Computed values

When rhombohedral Tl₄Ce₃MnSe₈ (R3̄m) is calculated with r²SCAN+rVV10, the mean Bader basin volume (Tl) is 31.0 Å³, the mean Bader basin volume (Ce) is 20.5 Å³, the mean Bader basin volume (Mn) is 13.8 Å³ and the mean Bader basin volume (Se) is 33.4 Å³. We ran r²SCAN+rVV10 on triclinic C₁₀H₈BCl₂N₂ (P1̄) and found that its mean Bader basin volume (C) is 10.3 Å³, its mean Bader basin volume (H) is 6.4 Å³, its mean Bader basin volume (B) is 2.0 Å³, its mean Bader basin volume (N) is 11.6 Å³ and its mean Bader basin volume (Cl) is 31.8 Å³. When rhombohedral CsRbV₂Cl₈ (R3̄) is calculated with r²SCAN+U+rVV10, the mean Bader basin volume (Cs) is 38.1 Å³, the mean Bader basin volume (Rb) is 29.9 Å³, the mean Bader basin volume (V) is 11.0 Å³ and the mean Bader basin volume (Cl) is 35.9 Å³. We ran r²SCAN on rhombohedral Ca₂Cu₅Zn₁₂ (R3̄m) and found that its mean Bader basin volume (Ca) is 13.7 Å³, its mean Bader basin volume (Cu) is 13.9 Å³ and its mean Bader basin volume (Zn) is 15.7 Å³. We ran r²SCAN on orthorhombic YMg₄Cu₂ (Cmmm) and found that its mean Bader basin volume (Y) is 18.0 Å³, its mean Bader basin volume (Mg) is 12.6 Å³ and its mean Bader basin volume (Cu) is 36.8 Å³. We ran r²SCAN+rVV10 on Ba2ZnBi6 (C2/m) and found that its mean Bader basin volume (Ba) is 28.6 Å³, its mean Bader basin volume (Zn) is 18.9 Å³ and its mean Bader basin volume (Bi) is 36.0 Å³. When La2RhAuGa (P21/m) is calculated with r²SCAN, the mean Bader basin volume (La) is 23.2 Å³, the mean Bader basin volume (Rh) is 24.1 Å³, the mean Bader basin volume (Au) is 31.3 Å³ and the mean Bader basin volume (Ga) is 18.6 Å³. We ran r²SCAN on hexagonal Pd₂InGa (P6₃/mmc) and found that its mean Bader basin volume (Pd) is 18.4 Å³, its mean Bader basin volume (In) is 18.1 Å³ and its mean Bader basin volume (Ga) is 13.7 Å³. When hexagonal Ba₃OsN₃ (P6₃/m) is calculated with r²SCAN, the mean Bader basin volume (Ba) is 28.9 Å³, the mean Bader basin volume (Os) is 21.9 Å³ and the mean Bader basin volume (N) is 16.9 Å³. We ran r²SCAN on monoclinic Y₂Sc₃Ga₄ (P2₁/c) and found that its mean Bader basin volume (Y) is 17.6 Å³, its mean Bader basin volume (Sc) is 12.8 Å³ and its mean Bader basin volume (Ga) is 30.9 Å³. We ran r²SCAN+rVV10 on orthorhombic La₂AgGaTe₅ (Cmc2₁) and found that its mean Bader basin volume (Ag) is 21.1 Å³, its mean Bader basin volume (La) is 23.4 Å³, its mean Bader basin volume (Ga) is 17.0 Å³ and its mean Bader basin volume (Te) is 37.6 Å³. We ran r²SCAN+rVV10 on monoclinic C₆H₁₆BrN (P2₁) and found that its mean Bader basin volume (C) is 8.9 Å³, its mean Bader basin volume (H) is 6.3 Å³, its mean Bader basin volume (N) is 10.2 Å³ and its mean Bader basin volume (Br) is 42.4 Å³. When orthorhombic MgHf₅Pd₆ (Immm) is calculated with r²SCAN, the mean Bader basin volume (Mg) is 6.3 Å³, the mean Bader basin volume (Hf) is 14.1 Å³ and the mean Bader basin volume (Pd) is 23.4 Å³. We ran r²SCAN on monoclinic Na₃Mn₂PuS₆ (C2/m) and found that its mean Bader basin volume (Na) is 9.2 Å³, its mean Bader basin volume (Mn) is 11.0 Å³, its mean Bader basin volume (Pu) is 18.6 Å³ and its mean Bader basin volume (S) is 29.3 Å³. When monoclinic Ba₂BiUS₆ (C2/m) is calculated with r²SCAN+rVV10, the mean Bader basin volume (Ba) is 28.4 Å³, the mean Bader basin volume (Bi) is 20.6 Å³, the mean Bader basin volume (U) is 18.1 Å³ and the mean Bader basin volume (S) is 30.6 Å³. When monoclinic Sc₂W₄Zn₃C₃ (C2/c) is calculated with r²SCAN, the mean Bader basin volume (Sc) is 10.8 Å³, the mean Bader basin volume (W) is 15.5 Å³, the mean Bader basin volume (Zn) is 17.1 Å³ and the mean Bader basin volume (C) is 10.5 Å³. We ran r²SCAN on tetragonal BaRuZn₂Ga (P4/mmm) and found that its mean Bader basin volume (Ba) is 27.3 Å³, its mean Bader basin volume (Ru) is 23.1 Å³, its mean Bader basin volume (Zn) is 21.0 Å³ and its mean Bader basin volume (Ga) is 22.5 Å³. We ran r²SCAN+U on monoclinic Li₂Mn₃RhO₈ (C2/m) and found that its mean Bader basin volume (Li) is 3.2 Å³, its mean Bader basin volume (Mn) is 7.1 Å³, its mean Bader basin volume (Rh) is 12.1 Å³ and its mean Bader basin volume (O) is 12.9 Å³. We ran r²SCAN+rVV10 on orthorhombic dicesium telluride (Pnma) and found that its mean Bader basin volume (Cs) is 41.5 Å³ and its mean Bader basin volume (Te) is 62.8 Å³. We ran r²SCAN on LaY2Ru (Cmcm) and found that its mean Bader basin volume (La) is 30.8 Å³, its mean Bader basin volume (Y) is 24.5 Å³ and its mean Bader basin volume (Ru) is 35.0 Å³. We ran r²SCAN on cubic PdGaSi (F4̄3m) and found that its mean Bader basin volume (Pd) is 19.3 Å³, its mean Bader basin volume (Ga) is 14.1 Å³ and its mean Bader basin volume (Si) is 16.3 Å³. We ran r²SCAN on tetragonal LaY₂Ni (P4/mmm) and found that its mean Bader basin volume (La) is 39.1 Å³, its mean Bader basin volume (Y) is 21.1 Å³ and its mean Bader basin volume (Ni) is 27.6 Å³. When tetragonal Sc₂MgRh₄In (P4/mmm) is calculated with r²SCAN, the mean Bader basin volume (Sc) is 9.8 Å³, the mean Bader basin volume (Mg) is 5.3 Å³, the mean Bader basin volume (Rh) is 21.8 Å³ and the mean Bader basin volume (In) is 15.8 Å³. When HfPt5Ge (P4/mmm) is calculated with r²SCAN, the mean Bader basin volume (Hf) is 11.3 Å³, the mean Bader basin volume (Pt) is 18.3 Å³ and the mean Bader basin volume (Ge) is 11.3 Å³.